When MnHf4 in I4/m, tetragonal is calculated with PBEsol+DMFT, the electronic specific heat coefficient C_el/T is 11.675 mJ/(mol K²).
We ran PBEsol+DMFT on ZnIr2V in P4/mmm, tetragonal and found that its electronic specific heat coefficient C_el/T is 8.936 mJ/(mol K²).